With r²SCAN+rVV10, we obtain for RhCuF6 in Cm a volume of the conventional unit cell (48 atoms) of 563.4 Å³.
With vdW-DF3-opt2, we obtain for IrO2 in Pa-3 a unit cell volume of 117.7 Å³ and a number of atoms in the cell of 12.
With PBEsol+D3(BJ), we obtain for antimony tritelluride in R-3m, No. 166 a conventional cell volume (hexagonal axes) of 446.8 Å³ and a number of atoms in the cell of 15.
Calculations on CsVF4 in P-62m with PET-OMat-S (machine-learned potential) yield a unit cell volume (Z = 3) of 340.8 Å³.
With r2SCAN, we obtain for Mg2Zr3As5 in C2/m a volume of the conventional unit cell of 412.4 Å³, a number of formula units Z of 2 and a volume per atom of 20.62 Å³.
Calculations on xenotime-type lutetium orthophosphate with r2SCAN yield a unit cell volume (Z = 4) of 276.7 Å³ and a volume per atom of 11.53 Å³.
Calculations on MoSnS2Te2 in P-3m1, No. 164 with BEEF-vdW yield a unit-cell volume of 147.9 Å³ and a number of formula units Z of 1.
Calculations on Rb4Ge(P2Se6)2 in Pca21 with vdW-DF2 yield a conventional cell volume (84 atoms) of 2785 Å³.
With HSE06+D3, we obtain for HfPtS4 in P-3m1, No. 164 a unit cell volume (Z = 2) of 246.7 Å³.
With MACE-MPA-0 (machine-learned potential), we obtain for Hf2ZrNi4Sb4 in I-42m a volume of the conventional unit cell (22 atoms) of 443.3 Å³.
Calculations on CdSc2ZrO in P4/mmm with HISS yield a cell volume (Z = 1) of 87.14 Å³ and a volume per atom of 17.43 Å³.
Calculations on Ta8Ru3Zn in P4/mmm, No. 123 with r2SCAN yield a unit cell volume (Z = 1) of 197.9 Å³.